Computed values

Crystal  Space group  Theory  r2SCAN vibrational entropy at 298 K [J/(mol K)]  Highest zone-centre mode frequency from r²SCAN, neglecting LO–TO splitting [cm^-1]  Frequency of the most unstable phonon mode from r2SCAN (negative, or 0 if all modes are stable) [cm^-1]  r2SCAN frequency of the lowest optical mode at Γ (negative values denote imaginary frequencies) [cm^-1]  r²SCAN mean phonon frequency [cm^-1]  Zero-point energy EZP from r2SCAN phonons [meV/atom]
Ta3W2B12  Immm  r2SCAN, harmonic  236  940  0  91  502  93.4